First-principles data

- LiBS2O8 (space group Pc, no. 7): r²SCAN hole mass (along [10−1]) 48 m_e
- Y6SeO12 (space group R-3, no. 148): r²SCAN rms displacement along one axis at 0 K (Y) 0.035 Å, rms displacement along one axis at 0 K (Se) 0.031 Å, rms displacement along one axis at 0 K (O) 0.054 Å
- Bi6HfO8(PO4)2 (space group C2), interstitial H: HSE transition level above valence band (+1/-1) 3.64 eV, transition level below conduction band (+1/-1) 0.47 eV
- Sc6RhAl2 (space group P-62m, no. 189): r²SCAN interband ε2 (0.5 eV) 58, interband ε2 (0.75 eV) 46, interband ε2 (1 eV) 33, interband ε2 (1.25 eV) 22, interband ε2 (1.5 eV) 20, interband ε2 (2 eV) 12